compound, method, remark, harmonic vibrational heat capacity per unit mass at 100 K [J/(g K)], harmonic vibrational heat capacity per unit mass at 150 K [J/(g K)], harmonic vibrational heat capacity per unit mass at 200 K [J/(g K)], harmonic vibrational heat capacity per unit mass at 250 K [J/(g K)], harmonic vibrational heat capacity per unit mass at 300 K [J/(g K)], harmonic vibrational heat capacity per unit mass at 400 K [J/(g K)]
glassy silicon zirconium oxynitride (Si₀.₇₅Zr₀.₂₅ON₀.₆₆₇), r2SCAN+rVV10, a learned potential made the glass, 0.196, 0.320, 0.427, 0.517, 0.591, 0.700
amorphous Fe55Si45, r2SCAN meta-GGA, a learned potential made the glass; some cells are partly ordered, 0.248, 0.366, 0.436, 0.478, 0.504, 0.533